Simulation summary

When Al3As8P3 (space group No. 174) is calculated with DFT (PBEsol), the unit cell volume is 347.9 Å³, the number of atoms in the cell is 14 and the volume per atom is 24.85 Å³. When B2CoFe2Pt (space group No. 8) is calculated with SevenNet-0 (machine-learned potential), the unit cell volume (Z = 2) is 119.5 Å³. When AuTa5 (space group No. 65) is calculated with r2SCAN meta-GGA, the cell volume V (12 atoms) is 213.3 Å³. We ran r2SCAN meta-GGA on CeCd (space group P4/mmm) and found that its unit-cell volume is 58.56 Å³ and its number of formula units Z is 1. When Ge5Sn (space group No. 115) is calculated with SOGGA, the conventional cell volume (12 atoms) is 292.5 Å³. We ran DFT (PBEsol) on O5TaV (space group No. 10) and found that its cell volume V is 157.5 Å³, its number of formula units Z is 2 and its volume per atom is 11.25 Å³. When ScGe2SbSeS4 (space group Cm) is calculated with r2SCAN meta-GGA, the cell volume is 432.4 Å³ and the number of formula units Z is 2. We ran r2SCAN+rVV10 on tetragonal Na2S4SnZn and found that its unit cell volume is 382.6 Å³, its number of formula units Z is 2 and its volume per atom is 23.91 Å³.